[r2SCAN] Ti-Pt-Zn compound Ti5Pt4Zn [P4/mmm, No. 123]: formation energy = -0.84 eV per atom
[r2SCAN] BaSr2(AsO4)2 [R-3m]: formation energy = -2.51 eV per atom
[r2SCAN] zinc chromium nitride (ZnCr5N4) [Cmcm, No. 63]: formation energy = -0.66 eV per atom
[MACE-MPA-0 (machine-learned potential)] Rb2Na2TeSe [Imma, No. 74]: formation energy = -0.98 eV per atom
[r2SCAN] Ca-Zn-Ga compound Ca3Zn3Ga2 [Cmcm, No. 63]: formation energy = -0.41 eV per atom
[r²SCAN+rVV10] cesium potassium magnesium phosphide (CsKMg2P2) [P4mm, No. 99]: formation energy = -0.80 eV per atom
[r2SCAN] Sc-Rh-Al compound Sc6Rh5Al7 [P63/mcm, No. 193]: formation energy = -0.96 eV per atom
[r2SCAN] La-Ir-Au compound La5Ir2Au [I4/mcm, No. 140]: formation energy = -0.73 eV per atom